First-principles data

With DFT-PBEsol, we obtain for Sr2Ti2Sb2OF2 (I4/mmm, no. 139) a cell volume (18 atoms) of 345.4 Å³.
Calculations on Sn3GeO4 (R3, no. 146) with DFT-HSE06 yield a cell volume (hexagonal axes) of 415.1 Å³ and a number of atoms in the cell of 24.
With DFT-HSE06, we obtain for Sn2Sb3As3 (Fmm2) a cell volume of 845.8 Å³ and a number of formula units Z of 4.
With DFT-r2SCAN, we obtain for SiSn (P63/mmc, no. 194) a cell volume of 90.17 Å³ and a number of formula units Z of 2.
Calculations on MnCu5Al2 (P4/mmm) with DFT-r2SCAN yield a cell volume of 100.2 Å³ and a number of formula units Z of 1.
Calculations on RuPdNi2 (P4/mmm, no. 123) with PET-OMat-S (machine-learned potential) yield a cell volume of 51.00 Å³ and a number of atoms in the cell of 4.
Calculations on GdSc3O6 (Ibca, no. 73) with DFT-r2SCAN yield a cell volume (80 atoms) of 1026 Å³.
Calculations on Li2ZrTeO6 (R3) with revTPSS yield a cell volume (hexagonal axes, Z = 3) of 323.9 Å³ and a volume per atom of 10.80 Å³.
Calculations on FePd3 (P4/mmm, no. 123) with rVV10 yield a cell volume (4 atoms) of 60.05 Å³.
Calculations on Lu2TiO5 (Cmcm, no. 63) with DFT-r2SCAN yield a cell volume of 447.0 Å³ and a number of formula units Z of 4.
With MACE-MPA-0 (machine-learned potential), we obtain for MoIrCo5Al (Amm2) a cell volume of 193.2 Å³, a number of atoms in the cell of 16 and a volume per atom of 12.07 Å³.
With DFT-r2SCAN, we obtain for CaNiAs2 (I4/mmm, no. 139) a cell volume (16 atoms) of 306.7 Å³.